Simulation summary

compound, symmetry, method, result
antifluorite potassium selenide, "Fm-3m, No. 225", DFT-r2SCAN, cell volume 453.7 Å³; number of atoms in the cell 12
Zn8S4Se3Te, "Pm, No. 6", DFT-PBE, cell volume 360.0 Å³; number of formula units Z 1; volume per atom 22.50 Å³
intermetallic Ho4OsCu3, "Pm, No. 6", DFT-r2SCAN, cell volume 167.0 Å³; number of formula units Z 1
intermetallic Hf2RuNi, "P4/mmm, No. 123", DFT-PBEsol, cell volume 63.88 Å³; number of formula units Z 1; volume per atom 15.97 Å³